{"compound": "Ca2ScRh7As3", "space_group": "I-4m2", "method": "DFT-r2SCAN", "density [g/cm³]": 7.91}
{"compound": "NiMnI4", "space_group": "R-3m", "method": "r2SCAN+U+rVV10", "volume [Å³ per atom]": 31.8}
{"compound": "Sr2LaRuO6", "space_group": "#12", "method": "DFT-r2SCAN", "mean electron effective mass [electron masses]": 1.10}
{"compound": "BaNiO3", "space_group": "#194", "system": "temperature: 300", "method": "Boltzmann equation in PET-MAD, on a structure that the potential relaxed and DFT didn't", "share of the lattice thermal conductivity that is tunnelling between modes at 300 K by the Boltzmann equation in a learned potential [%]": 0.69, "share of the heat-carrying phonons' scattering that is by four-phonon collisions at 300 K by the Boltzmann equation in a learned potential [%]": 12.4, "free path beyond which half of the heat is carried at 300 K by the Boltzmann equation in a learned potential [nm]": 28.1, "lattice thermal conductivity along a at 300 K by the Boltzmann equation in a learned potential [W/(m K)]": 3.35, "lattice thermal conductivity along b at 300 K by the Boltzmann equation in a learned potential [W/(m K)]": 3.35, "lattice thermal conductivity along c at 300 K by the Boltzmann equation in a learned potential [W/(m K)]": 47.41}
{"compound": "ZnBeS2", "space_group": "#8", "system": "hole carriers", "method": "r2SCAN + SOC", "highest power factor over relaxation time (300 K) [×10¹⁰ W/(m K² s)]": 11, "highest power factor over relaxation time (600 K) [×10¹⁰ W/(m K² s)]": 34, "highest power factor over relaxation time (900 K) [×10¹⁰ W/(m K² s)]": 59}
{"compound": "ThCr2Si2-type TlCo2S2", "space_group": "#139", "method": "DFT-r2SCAN", "unscreened plasma energy of free electrons [eV]": 2.20, "least unscreened plasma energy over polarisations [eV]": 0.32, "lowest plasmon [eV]": 0.67, "width of clear window above plasmon [eV]": 0.02, "sunlight absorbed by an opaque piece [%]": 65, "daylight through a 10 nm film [%]": 33}
{"compound": "In2SnTe4", "space_group": "#82", "method": "r2SCAN + SOC", "remark": "The undoped crystal's own electrons and holes change the coefficient by 10 μV/K or more up to 10¹⁹ per cm³ at 600 K and up to 10¹⁹ at 900 K, and the second set's often at heavier doping and lower temperature too. Those values, of which some even have their sign reversed, hang on the gap, and on giving electrons and holes the same relaxation time. r2SCAN usually makes a gap too narrow. HSE06 gives these bands a gap of 0.66 eV", "undoped Seebeck coefficient (300 K) [μV/K]": -107, "undoped Seebeck coefficient (600 K) [μV/K]": -44, "undoped Seebeck coefficient (900 K) [μV/K]": -31}
{"compound": "La2RuB10", "space_group": "#55", "method": "DFT-r2SCAN", "colour CIELAB (L*)": 68, "colour CIELAB (a*)": 1, "colour CIELAB (b*)": 1, "colour CIELAB (C*)": 1}